Computed values

* GdLa2Si2(101) (space group P4/mbm): r²SCAN surface energy γ 1.15 J m-2
* Sc2Cs4S5(1-21) (space group P-1): r²SCAN surface energy γ 0.19 J m-2
* Fe7Os (space group Im-3m), (211) surface: r²SCAN surface energy γ 2.69 J m-2
* Hf2LiN3(011) (space group Immm): r²SCAN surface energy γ 1.40 J m-2
* MgSrO2(001) (space group Pnma): r²SCAN surface energy γ 1.20 J m-2
* V2WB6 (space group P6/mmm), (10-10) surface, 13.6 Å film: MACE-MPA-0 (machine-learned potential) surface energy γ 3.04 J m-2
* Hf12N13 (space group I4/m), (150) surface: r²SCAN surface energy γ 1.67 J m-2
* alpha-nickel molybdate(22-1): r2SCAN+U surface energy γ 0.67 J m-2